Formula, Space group, Case, Functional, Remark, Result
Mg3Mo2WRh6, Cmmm, -, SevenNet-l3i5 (machine-learned potential), -, v_t (polycrystal) 2.296 km/s; Debye temperature derived from elastic moduli 308.8 K
YMn2Ga2C, P4/mmm, -, r2SCAN meta-GGA, -, interband imaginary permittivity ε″ at 0.5 eV 43; interband imaginary permittivity ε″ at 0.75 eV 30; interband imaginary permittivity ε″ at 1 eV 29; interband imaginary permittivity ε″ at 1.25 eV 24; interband imaginary permittivity ε″ at 1.5 eV 23; interband imaginary permittivity ε″ at 2 eV 23
Mn3Ru3ZnP4, P-6m2, "(11-20) surface, ending in P over Ru", r2SCAN meta-GGA, -, WF 4.4 eV
TlBr2, Pnna, conduction-band electrons, HSE06 + SOC, -, "S (900 K, doping 1e+18 cm⁻³) -622 μV K⁻¹; S (900 K, doping 1e+19 cm⁻³) -426 μV K⁻¹; S (900 K, doping 1e+20 cm⁻³) -242 μV K⁻¹; S (900 K, doping 1e+21 cm⁻³) -91 μV K⁻¹"
pyrite-type PtSb2, Pa-3, -, SevenNet-0 (machine-learned potential), -, min. optical phonon freq. at Γ (imag. as negative) 41.57 cm-1
Y2Ir3Si5, Ibam, -, r2SCAN meta-GGA, "metallic, and in good metals electrons carry most of the heat", ratio of bulk to shear moduli (K/G) 2.43; P-wave velocity V_P 5.51 km/s; transverse sound velocity 2.84 km/s; mean acoustic wave velocity 3.18 km/s; Debye temperature θ_D 372 K; minimum phonon thermal conductivity 0.96 W m-1 K-1
Pt3Rh2Se10, P-3m1, -, r²SCAN+rVV10, -, interband imaginary permittivity ε″ at 0.5 eV 76; interband imaginary permittivity ε″ at 0.75 eV 32; interband imaginary permittivity ε″ at 1 eV 29; interband imaginary permittivity ε″ at 1.25 eV 20; interband imaginary permittivity ε″ at 1.5 eV 24; interband imaginary permittivity ε″ at 2 eV 21
La2MgNi2, P4/mbm, -, r2SCAN meta-GGA, -, unscreened Drude ħω_p 3.30 eV; smallest eigenvalue of the unscreened plasma frequency tensor 3.14 eV; lowest-energy plasmon 11.65 eV; plasmonic quality factor −ε_1/ε_2 at 633 nm 0.29; total solar absorptance of an opaque surface 37 %; visible light transmittance of a 10 nm film 23 %
BaIr4In6, I-42m, 193Ir Mössbauer spectrum, r2SCAN meta-GGA, -, isomeric shift of iridium referred to Ir metal -0.51 mm/s
CaAl12O19, P63mc, -, r2SCAN meta-GGA, -, frequency of the strongest Raman-active phonon 114 cm-1; integrated intensity of the strongest Raman line as a percentage of the total 16; Raman efficiency dS/dΩ of the most intense line 5.9 ×10⁻⁹ per cm per sr; total Raman scattering efficiency S 38 ×10⁻⁹ per cm per sr; mean ε_∞ 3.08
PbNd3Sn3TaO14, P21, -, r2SCAN meta-GGA, -, "a-axis lattice thermal conductivity at 300 K (r2SCAN, phonon BTE) 1.39 W m-1 K-1; r2SCAN lattice thermal conductivity κ_L in the b direction at 300 K from the phonon Boltzmann equation 1.55 W m-1 K-1; κ_L along c at 300 K (r2SCAN-BTE) 1.12 W m-1 K-1; MFP below which phonons contribute 50% of κ_lat at 300 K (r²SCAN, BTE) 12.5 nm; isotope-pure κ_ph at T = 300 K, averaged over directions (BTE, r2SCAN) 1.35 W m-1 K-1; four-phonon contribution to the total scattering rate of heat-carrying phonons at 300 K (BTE, r2SCAN) 9.0 %"
KBeSbSe3, P21/m, antimony-121 Mössbauer spectra, r²SCAN+rVV10, -, antimony isomer shift referenced to InSb -7.03 mm/s; Sb Mössbauer quadrupole coupling constant e²qQ 6.37 mm/s; EFG tensor eigenvalue V_zz for Sb -14.5 ×10²¹ V/m²; η_Q(Sb) 0.23
F-43m gallium phosphide (110) on P-4m2 Ga2AsP(100) [zincblende (110)], -, -, HSE06 hybrid DFT, not checked against measurements, valence-band edge of the film above that of the substrate -0.37 eV; conduction-band edge of the film above that of the substrate 0.09 eV
YCu2F8, I422, -, r2SCAN meta-GGA, -, bare plasma frequency ω_pl 0.78 eV; √⟨v_F²⟩ 0.69 ×10⁵ m/s; λ × ρ_0 60.8 ×10⁻¹⁶ Ω m²; lowest plasma frequency ω_p 0.67 eV; largest intraband plasma frequency 0.97 eV; resistivity–mean free path product along the best axis 39.8 ×10⁻¹⁶ Ω m²
Cu4ScTe4, I-42m, -, r2SCAN meta-GGA, -, real part of the relative permittivity at 633 nm 11; imaginary part of the relative permittivity at 633 nm 0.79
CsFeBP2O8(OH), P21/c, -, r²SCAN+U, -, bulk modulus K 45 GPa
BiCrUO6, P-31c, -, r²SCAN+U, -, EFG tensor eigenvalue V_zz for Bi -4.99 ×10²¹ V/m²; η_Q(Bi) 0.00; magnitude of e²qQ/h at the Bi site 50.9 MHz; frequency of the uppermost Bi NQR line 8.48 MHz; EFG tensor eigenvalue V_zz for Cr -0.58 ×10²¹ V/m²; η_Q(Cr) 0.00
BiNiO3, R-3, -, r²SCAN+U, -, G-modulus 48.8 GPa; Young's modulus of elasticity 131 GPa; Poisson ratio 0.34; density ρ 8.35 g/cm³; bulk modulus of elasticity 137 GPa; universal elastic anisotropy (A_U) 0.35
Fe3(BO3)2, Pnnm, -, r²SCAN+U, -, mean atomic volume 10 Å^3/atom
Sr2Ir4AlGe3, P-4m2, -, r2SCAN meta-GGA, -, electronic DOS at the Fermi energy 0.38 per eV per atom
Au4ZrO4, C2/c, -, r2SCAN meta-GGA, -, density ρ 10.96 g/cm³; decomposition energy ΔE_d (compound minus competing phases) 199 meV per atom; crystal binding energy relative to isolated atoms 4.52 eV/atom
Fr3Ce(PO4)2, P-3m1, -, r²SCAN+U, -, average Bader volume per Fr atom 36.8 Å³; average Bader volume per Ce atom 18.4 Å³; average Bader volume per P atom 2.8 Å³; average Bader volume per O atom 17.1 Å³
W5Mo3, P4/mmm, -, SevenNet-l3i5 (machine-learned potential), -, formation energy from the elements 0.0 eV/atom
BaCuSi, P-6m2, "(11-20) surface, 12.3 Å film", DFT-LDA, -, N(E) within ~0.2 eV of E_F 0.848 states/eV per atom
"amorphous Se-As-Ge-Si (29 at.% As, 19 at.% Ge and 11 at.% Si, balance Se)", -, -, r²SCAN+rVV10, a learned potential made the glass; this method failed its lab check; its conductivities tend to be low, κ at 300 K in the Allen-Feldman model 0.165 W m-1 K-1; thermal diffusivity α at 300 K 0.119 mm²/s
Ba2MgC6O6N6, R-3, "N antisite on the O site, Δμ from equilibrium with the host's decomposition products", r²SCAN with HSE06 band edges, -, formation energy ΔE_f with the Fermi level at the center of the bandgap 1.64 eV
PbSi4O9, C2, -, G0W0+BSE, -, ground-state direct-exciton binding energy 0.748 eV; index of refraction at 589 nm (excitons included) 1.927
GaN0.933P0.067, P63mc, random alloy, r2SCAN meta-GGA, -, formation energy from the elements -0.6 eV/atom
CuBe2B, Pnma, -, r2SCAN meta-GGA, -, magnetic moment per atom 0.0 μB/atom
Pb2(BO3)Br, P321, O antisite on the Br site, r²SCAN with HSE06 band edges, -, E(0/1+) - E_VBM 0.94 eV; E_CBM - E(0/1+) 3.34 eV; E(1-/0) - E_VBM 1.31 eV; E_CBM - E(1-/0) 2.98 eV
Sn6SbTe3Se2, C2/m, -, r²SCAN+rVV10, -, bare plasma frequency ω_pl 3.47 eV; √⟨v_F²⟩ 6.41 ×10⁵ m/s; λ × ρ_0 28.8 ×10⁻¹⁶ Ω m²; lowest plasma frequency ω_p 3.29 eV; largest intraband plasma frequency 3.75 eV; resistivity–mean free path product along the best axis 25.6 ×10⁻¹⁶ Ω m²
Cs3LiMg2Br8, P-3m1, -, r²SCAN+rVV10, -, shortest Mg–Br distance 2.43 Å; shortest Li–Br distance 2.74 Å; shortest Cs–Br distance 3.43 Å